With Boltzmann equation in r²SCAN+U, we obtain for rhombohedral copper(I) ferrite (temperature: 150) a mean relative phonon linewidth at 150 K (BTE, r2SCAN+U) of 0.66 % and a relative contribution of phonon coherences to the lattice thermal conductivity at 150 K (BTE, r2SCAN+U) of 0.15 %.